[r2SCAN meta-GGA] Mg2B (C2/m, no. 12): unit-cell volume (Z = 4) = 189.4 Å³, volume per atom = 15.78 Å³
[PET-MAD-S 1.6 (machine-learned potential)] TaVIr6Al4 (I4/mmm): unit-cell volume = 335.9 Å³, number of atoms in the cell = 24
[MACE-MPA-0 (machine-learned potential)] In2Al2N3As (Cmm2, no. 35): unit-cell volume = 249.5 Å³, number of atoms in the cell = 16
[r2SCAN meta-GGA] triiron tetraselenide (I-42m, no. 121): unit-cell volume = 330.1 Å³, number of formula units Z = 2, volume per atom = 23.58 Å³
[DFT (PBEsol)] ZrAuAl2 (Cmcm): unit-cell volume = 280.1 Å³, number of atoms in the cell = 16
[HSE06 hybrid DFT] Zr5Nb (C2/m, no. 12): unit-cell volume = 267.8 Å³, number of atoms in the cell = 12
[MS-PBEl] MgMoRu2 (P4/mmm, no. 123): unit-cell volume = 59.56 Å³, number of formula units Z = 1
[r2SCAN meta-GGA] MgScAlO4 (Imma, no. 74): unit-cell volume = 293.7 Å³, number of atoms in the cell = 28
[r2SCAN meta-GGA] Cs2Li4Br5Cl (I-42m): unit-cell volume = 699.9 Å³, number of atoms in the cell = 24, volume per atom = 29.16 Å³
[DFT (PBEsol)] CaBe2N2 (P-3m1): unit-cell volume = 45.13 Å³, number of atoms in the cell = 5, volume per atom = 9.026 Å³
[DFT (PBEsol)] La6CuPdAl6Si4 (P-62m, no. 189): unit-cell volume = 386.2 Å³, number of atoms in the cell = 18
[MACE-MPA-0 (machine-learned potential)] Ga3P2As (C2221, no. 20): unit-cell volume = 521.9 Å³, number of atoms in the cell = 24